DFT results

Compound  Space group  System  Method  Remark  Result
Nb9O21(PO4)  I-4  N on O's site, site 8g at 0.05 0.12 -0.0  r2SCAN with HSE06 band edges  By its imaginary polar vibration the perfect crystal would distort at 0 K, and these numbers are for the undistorted form  E<sub>ZPL</sub> (electron capture, initial charge 0) 2.05 eV; lattice reorganization energy λ (e⁻ capture, initial q = 0) 1.26 eV; average vibrational quantum for electron capture by a centre of charge 0 64 meV; S (Huang–Rhys, lower bound) for e⁻ capture at q = 0 19.8; emission peak energy for radiative electron capture in charge state 0 0.79 eV
monoclinic C<sub>10</sub>H<sub>12</sub>CuN<sub>2</sub>O<sub>8</sub>S<sub>2</sub>  P2<sub>1</sub>/c  -  r2SCAN+rVV10  -  in-plane m<sub>e</sub>* 18 m0; electron effective mass for density of states calculations 12 m0; conduction-band effective DOS at room temperature 9.9e+20 cm^-3; energy offset of the next same-spin conduction band 0.00 eV; ΔE from CBM to opposite-spin CBM 1.36 eV; hole eff. mass 9.8 m0
Sc2PdIn  P4/mmm  -  DFT-r2SCAN  -  ΔE<sub>f</sub> -0.73 eV per atom
Al4HfZr2C6  R-3m  (10-11) surface, 8.6 Å film  r2SCAN+SOC  -  average DOS within approximately ±0.2 eV of the Fermi level 0.274 states/eV per atom
monoclinic Ca<sub>4</sub>RhCu  C2/c  -  DFT-r2SCAN  -  46 component of the elastic stiffness tensor in Voigt notation 2.1 GPa
orthorhombic Ag<sub>4</sub>Bi<sub>2</sub>O<sub>5</sub>  Pnna  -  DFT-r2SCAN  -  silver phonon band centre 103 cm^-1; bismuth phonon band centre 105 cm^-1; oxygen phonon band centre 372 cm^-1
doubly ordered perovskite NaHoNiWO<sub>6</sub>  -  -  r2SCAN+U  -  electron effective mass for density of states calculations 12 m0; conduction-band effective DOS at room temperature 9.9e+20 cm^-3; energy offset of the next same-spin conduction band 0.00 eV; hole eff. mass 5.7 m0; m<sub>h</sub>* (DOS) 5.9 m0; valence band effective density of states N<sub>v</sub> at room temperature 3.6e+20 cm^-3
rhombohedral ScAlCO  R-3m  T = 600 K  DFT-r2SCAN  -  frequency at which the normalised accumulated lattice thermal conductivity for 100 nm crystallites reaches 50% 151 cm^-1; frequency at which the normalised accumulated lattice thermal conductivity for 100 nm crystallites reaches 90% 386 cm^-1
trigonal Cs<sub>2</sub>DyLuS<sub>4</sub>  P-3m1  -  r2SCAN+rVV10  -  average volume per atom 27.9 A^3/atom
rhombohedral Cd<sub>3</sub>MgS<sub>2</sub>Se<sub>2</sub>  R3m  -  DFT-HSE06  -  ΔE<sub>f</sub> -0.94 eV per atom
LaScMg₂Ag₄  R3̄m  -  DFT-r2SCAN  -  resistivity × MFP, worst axis 16.7 ×10⁻¹⁶ Ω m²
hexagonal Pd<sub>2</sub>Pb  P6<sub>3</sub>/mmc  -  DFT (LDA)  -  average DOS within approximately ±0.2 eV of the Fermi level 0.529 states/eV per atom